With DFT-r2SCAN, we obtain for a largely disordered AlNi/a-HfO$_{2}$ gate stack, with 4.5 O/nm² at the interface (remark: a learned potential made the glass) a work function of the parted electrode of 4.885 eV. With DFT-r2SCAN, we obtain for a largely disordered Zr$_{3}$Rh/a-HfSiO$_{4}$ gate stack (remark: a learned potential made the glass) a work function of the parted electrode of 3.318 eV and a unrelaxed work of separation of 3.206 J/m². With DFT-r2SCAN, we obtain for a crystalline Hf$_{3}$TiC$_{4}$/a-ZrO$_{2}$ gate stack, with 2 O/nm² at the interface (remark: a learned potential made the glass) a work function of the parted electrode of 4.677 eV and a unrelaxed work of separation of 4.606 J/m². With DFT-r2SCAN, we obtain for a Cd$_{3}$Hf/a-HfO$_{2}$ gate stack (remark: a learned potential made the glass) a work function of the parted electrode of 3.663 eV and a unrelaxed work of separation of 1.550 J/m². With DFT-r2SCAN, we obtain for W3Co on amorphous ZrO2 (remark: a learned potential made the glass) a work function of the parted electrode of 4.355 eV and a unrelaxed work of separation of 3.265 J/m². Calculations on an Al$_{3}$La/a-ZrO$_{2}$ gate stack with DFT-r2SCAN (remark: a learned potential made the glass) yield a work function of the parted electrode of 2.87 eV and a unrelaxed work of separation of 2.31 J/m². Calculations on InNi on amorphous ZrO2 with DFT-r2SCAN (remark: a learned potential made the glass) yield a work function of the parted electrode of 4.10 eV and a unrelaxed work of separation of 0.474 J/m². With DFT-r2SCAN, we obtain for a crystalline TaZrN$_{2}$/a-Al$_{2}$O$_{3}$ gate stack, with 4.5 O/nm² at the interface (remark: a learned potential made the glass) a work function of the parted electrode of 5.418 eV. Calculations on InTc on amorphous Al2O3 with DFT-r2SCAN (remark: a learned potential made the glass) yield a work function of the parted electrode of 4.13 eV and a unrelaxed work of separation of 0.557 J/m². With DFT-r2SCAN, we obtain for an Au$_{3}$Ti/a-ZrO$_{2}$ gate stack (remark: a learned potential made the glass) a work function of the parted electrode of 4.09 eV and a unrelaxed work of separation of 2.01 J/m². With DFT-r2SCAN, we obtain for a Zr$_{3}$Al/a-Al$_{2}$O$_{3}$ gate stack (remark: a learned potential made the glass) a work function of the parted electrode of 3.392 eV and a unrelaxed work of separation of 2.849 J/m². Calculations on an Os$_{3}$Sr/a-HfSiO$_{4}$ gate stack with DFT-r2SCAN (remark: a learned potential made the glass) yield a work function of the parted electrode of 2.326 eV and a unrelaxed work of separation of 1.665 J/m².